DFT results

1. AgAuIn$_2$S$_4$ (silver gold indium sulfide) (I$\bar{4}$2m, no. 121): r2SCAN+rVV10 electron effective mass m$_n$* (density of states) 0.057 m_0, conduction band effective density of states N$_c$ at 300 K 3.5e+17 per cm³, E$_{CB2}$ − E$_{CB1}$ 2.55 eV, hole effective mass 0.79 m_0, density of states effective mass of holes 1.5 m_0, hole effective density of states (Nv) at 300 K 4.5e+19 per cm³
2. YCuTeS (P2$_1$/c, no. 14), missing S atom (V$_{\mathrm{S}}$): HSE06 (remark: further charges may be stable) (+2/0) defect level above the top of the valence band 0.55 eV, (+2/0) defect level below the bottom of the conduction band 0.58 eV
3. CoPSe (Pbca, no. 61), N-on-Se substitution (N$_{\mathrm{Se}}$): r2SCAN with HSE06 band edges (remark: further charges may be stable) N$_{unpaired}$ (q = 0) 1, N$_{unpaired}$ (q = -1) 0.00
4. Rb2TbScTe4 (P2/m), Te vacancy, site 2n at 0.28 0.5 0.31: r2SCAN+rVV10 with HSE06 band edges (remark: further charges may be stable; 4f levels left out) (+2/+1) defect level above the top of the valence band 1.01 eV, (+2/+1) defect level below the bottom of the conduction band 0.71 eV
5. Ag5MnTe6 (C2/m): r2SCAN+rVV10 Mn-site V$_{zz}$ -0.83 ×10²¹ V/m², Mn-site field-gradient asymmetry parameter 0.24, size of the Mn NMR quadrupolar coupling C$_Q$ 6.62 MHz, highest nuclear quadrupole resonance frequency of manganese 1.96 MHz
6. Co$_2$MnV$_3$(PO$_4$)$_6$ (P1, no. 1): HSE06 computed smallest direct band-gap energy E$_g$,dir 1.62 eV
7. F-43m SiC(110) on I-43d Bi4Si3O12(110): r2SCAN+rVV10 with HSE06 band edges valence band lineup (SiC measured from Bi$_4$Si$_3$O$_{12}$) 1.73 eV
8. Ta-Nb-Mo compound Ta$_2$Nb$_3$Mo$_2$ (R$\bar{3}$m, no. 166): PBEsol+SOC superconducting gap Δ 0.41 meV, relative spread of SC gap values 38 %, London penetration depth λ$_L$ 39 nm, coherence length 170 nm, Sommerfeld constant γ including the electron-phonon factor (1 + λ) 26 mJ/(K² mol of formula units), electronic density of states N(E$_F$) for both spin directions 1.00 per eV per atom